Simulation summary

monoclinic silver rhodanide, negative charge carriers (e⁻) | r²SCAN + SOC | Seebeck coefficient at 300 K and a carrier concentration of 1e+18 cm⁻³: -564 μV K⁻¹ | Seebeck coefficient at 300 K and a carrier concentration of 1e+19 cm⁻³: -367 μV K⁻¹ | Seebeck coefficient at 300 K and a carrier concentration of 1e+20 cm⁻³: -181 μV K⁻¹ | Seebeck coefficient at 300 K and a carrier concentration of 1e+21 cm⁻³: -65 μV K⁻¹
Y7ScO12 [C2/c], negative charge carriers (e⁻) | r²SCAN + SOC | Seebeck coefficient at 300 K and a carrier concentration of 1e+18 cm⁻³: -435 μV K⁻¹ | Seebeck coefficient at 300 K and a carrier concentration of 1e+19 cm⁻³: -242 μV K⁻¹ | Seebeck coefficient at 300 K and a carrier concentration of 1e+20 cm⁻³: -86 μV K⁻¹ | Seebeck coefficient at 300 K and a carrier concentration of 1e+21 cm⁻³: -20 μV K⁻¹